Ag$_{3}$MnF$_{7}$, thin (010)-oriented layer, ~11 Å thick, indexed on the ordered crystal's axes by PBEsol+DMFT => largest lasting moment of a d shell in the paramagnet 2.957 μB, largest instantaneous moment of a d shell 3.078 μB
MnFe$_{3}$C$_{4}$ (Pmm2), at the lattice parameters of MnFe$_{3}$B$_{4}$ by PBEsol+DMFT (remark: doubtful: a control may not isolate what it is meant to, or may not be quite as described) => largest lasting moment of a d shell in the paramagnet 1.376 μB, largest instantaneous moment of a d shell 2.282 μB
L10 VPt by PBEsol+DMFT => largest lasting moment of a d shell in the paramagnet 0.366 μB, largest instantaneous moment of a d shell 1.943 μB, mass enhancement of the quasiparticles 1.398
manganese dihydride (I4/mmm), under 10 GPa by PBEsol+DMFT (remark: not the ground state) => largest lasting moment of a d shell in the paramagnet 1.117 μB, largest instantaneous moment of a d shell 2.156 μB, mass enhancement of the quasiparticles 2.454
GdRuO$_{4}$ (001) (P2$_{1}$/c), 10.8 Å thick film by PBEsol+DMFT (remark: not the ground state) => largest lasting moment of a d shell in the paramagnet 1.044 μB, largest instantaneous moment of a d shell 1.949 μB, mass enhancement of the quasiparticles 1.800
Fe$_{8}$In (C2/m) by PBEsol+DMFT => largest lasting moment of a d shell in the paramagnet 2.000 μB, largest instantaneous moment of a d shell 2.455 μB
Ta$_{3}$Mo$_{3}$Pt$_{2}$ (R32) by PBEsol+DMFT => largest lasting moment of a d shell in the paramagnet 0.163 μB, largest instantaneous moment of a d shell 1.762 μB, mass enhancement of the quasiparticles 1.082
cubic perovskite strontium ferrate(IV) (Pm$\bar{3}$m) by PBEsol+DMFT => largest lasting moment of a d shell in the paramagnet 3.712 μB, largest instantaneous moment of a d shell 3.878 μB
VTi2 (Fd-3m) by PBEsol+DMFT => largest lasting moment of a d shell in the paramagnet 1.673 μB, largest instantaneous moment of a d shell 2.521 μB, mass enhancement of the quasiparticles 1.914
beta-Mn$_{3}$Al$_{9}$Si by PBEsol+DMFT => largest lasting moment of a d shell in the paramagnet 0.851 μB, largest instantaneous moment of a d shell 2.061 μB
HoFe3B2 (#191) by PBEsol+DMFT => largest lasting moment of a d shell in the paramagnet 0.654 μB, largest instantaneous moment of a d shell 1.819 μB, mass enhancement of the quasiparticles 1.851
NbRhNi4 (F-43m), neutral Nb vacancy, 24-atom cell by PBEsol+DMFT => largest lasting moment of a d shell in the paramagnet 0.237 μB, largest instantaneous moment of a d shell 1.748 μB
VAg$_{5}$ (P2/m), under 6 GPa by PBEsol+DMFT => largest lasting moment of a d shell in the paramagnet 3.459 μB, largest instantaneous moment of a d shell 3.604 μB
Heusler TiCo$_{2}$Al (Fm$\bar{3}$m), Sc incorporated on the Ti sublattice, substitution level 1/8 by PBEsol+DMFT => largest lasting moment of a d shell in the paramagnet 0.334 μB, largest instantaneous moment of a d shell 1.582 μB
RhZnSb (110) (F$\bar{4}$3m), 4.3 Å thick film by PBEsol+DMFT => largest lasting moment of a d shell in the paramagnet 0.045 μB, largest instantaneous moment of a d shell 1.077 μB, mass enhancement of the quasiparticles 1.061